First-principles data

When K2EuSiSe5 (P21/c) is calculated with GGA-PBE, the spin contribution to the Eu magnetic moment is 6.79 μ_B.
When Y$_{3}$Sc$_{3}$RhPbSi (P$\bar{6}$) (-1.2% biaxial strain in the (0001) plane) is calculated with vdW-DF3-opt2, the mean atomic volume is 23.2 Å³ per atom.
We ran r2SCAN+rVV10 with HSE06 band edges on Ce(111) on Sr-ended SrZrO3(010) (orthorhombic perovskite structure) and found that its n-type Schottky barrier is 0.721 eV.
When V$_{3}$O$_{7}$ (I4/mmm) is calculated with r2SCAN+U, the bulk modulus K is 171 GPa.
When Te on Cd's site in HgCdTe2 (P-4m2) is calculated with HSE (remark: further charges may be stable), the (+1/+2) charge transition level above the VBM is 0.22 eV, the (+1/+2) charge transition level below the CBM is 0.50 eV, the (0/+1) charge transition level above the VBM is 0.32 eV and the (0/+1) charge transition level below the CBM is 0.40 eV.
When CsTcHCl$_{6}$ (Cm) is calculated with r2SCAN+rVV10 shifted to the HSE06 gap, the threshold energy for direct absorption of 1 per micrometer is 3.29 eV, the computed absorption onset relative to the band gap is 0.28 eV, the threshold energy for direct absorption of 10 per micrometer is 3.36 eV, the direct optical absorption coefficient α at λ = 589 nm is 0.00 per μm and the theoretical maximum power conversion efficiency of a 0.5 μm thick solar cell from direct absorption is 2.2 %.
When YPtGa$_{6}$ (P4/mmm) is calculated with r²SCAN, the Y 4d PDOS at E$_{F}$ (states/eV/Y atom) is 0.36, the Pt 5d PDOS at E$_{F}$ (states/eV/Pt atom) is 0.091, the Ga 4s PDOS at E$_{F}$ (states/eV/Ga atom) is 0.065 and the Ga 4p PDOS at E$_{F}$ (states/eV/Ga atom) is 0.19.
When TlNdMo$_{2}$O$_{8}$ (P4/nnc) is calculated with r²SCAN, the average Tl Bader charge is 0.83 e, the average Nd Bader charge is 2.35 e, the average Mo Bader charge is 2.73 e and the average O Bader charge is -1.08 e.
We ran r2SCAN+rVV10 with HSE06 band edges on P on the Se site in AgIn$_{2}$PSe$_{2}$ (I$\bar{4}$m2) (in the growth that favours it most) and found that its formation energy (charge +1, Fermi level at VBM) is 1.24 eV, its formation energy (charge 0, Fermi level at VBM) is 0.78 eV and its formation energy (charge -1, Fermi level at VBM) is 1.45 eV.
We ran r2SCAN+rVV10 on Ag$_{2}$HgGeSe$_{4}$ (I$\bar{4}$2m) and found that its principal component of the electric field gradient at the silver site is -3.86 ×10²¹ V/m², its (V$_{xx}$ − V$_{yy}$)/V$_{zz}$ at the Ag site is 0.00 and its (V$_{xx}$ − V$_{yy}$)/V$_{zz}$ at the Ge site is 0.00.
When RuCoNiAl$_{3}$ (P4mm) (+2% biaxial strain in the (110) plane, other dimensions held) is calculated with GGA-PBEsol, the frequency of the lowest Γ-point optical mode (negative values denote imaginary frequencies) is 125.3 cm-1.
When Ta4ON (I-4m2) is calculated with AM05, the density of electronic states g(E) within roughly 0.2 eV on either side of the Fermi level is 0.428 states/eV per atom.